Calculated properties

r2SCAN predicts that BaGaAlO₄ (C2) (remark: signs depend on the cell's orientation) has an e34 component of the piezoelectric stress tensor of 0.14 C/m² and an e36 component of the piezoelectric stress tensor of 0.18 C/m². LDA+U gives DyInCu₃Au (R3m) a net spin moment of 0.84 μB per atom. r2SCAN+rVV10 gives CsCl-type PrCd(100) deposited on cubic NaCl(100), coincidence cell 2 a d_min (film–substrate) of 3.15 Å and an interface dipole Δ of 1.20 eV. r2SCAN predicts that Ba₃Tl₂P₄ (C2/c) has a CBM effective mass of 0.34 m_e. r2SCAN gives ScRuIn (I4mm) an energy above the hull (EAH) of 0.0 meV atom⁻¹, an energy of cohesion of 4.75 eV/atom and a mass density of 7.99 g/cm3. r2SCAN+rVV10 predicts that La6P2TeS3 (C2/m) has an imaginary part of the dielectric constant due to interband transitions at 0.5 eV of 35, an imaginary part of the dielectric constant due to interband transitions at 0.75 eV of 10, an imaginary part of the dielectric constant due to interband transitions at 1 eV of 3.9, an imaginary part of the dielectric constant due to interband transitions at 1.25 eV of 2.0, an imaginary part of the dielectric constant due to interband transitions at 1.5 eV of 1.3 and an imaginary part of the dielectric constant due to interband transitions at 2 eV of 1.2. r2SCAN gives Ta₄Nb₃Re (P4/mmm) an enthalpy of formation of -0.13 eV/atom. r2SCAN predicts that a-WSi (atomic ratio W:Si = 90:10) (remark: a learned potential made the glass; some cells are partly ordered) has a specific electrical resistance at room temperature (Kubo-Greenwood) of 157 μΩ·cm. r2SCAN predicts that Ti8ON3 (C2/m) has a mass density of 4.97 g/cm3, a formation energy with respect to competing phases of 20 meV atom⁻¹, an energy of cohesion of 6.12 eV/atom and a density of states at the Fermi energy of 0.86 per eV per atom. PBEsol+DMFT gives fct FePt (3 GPa) a theoretical E_gap of 0.00 eV. HISS predicts that Ca2SnO4 (Pbam) has a theoretical minimum direct band gap of 5.679 eV. Experimentally, Ca2SnO4 (Pbam) has a band gap of 5.05 eV. optB88-vdW predicts that GeSc₂S₄ (R3m) (remark: doubtful: the gap is so narrow that the bands may be inverted) has a directional harmonic mean hole mass ⟨1/m_h*⟩⁻¹ of 1.047 m_e.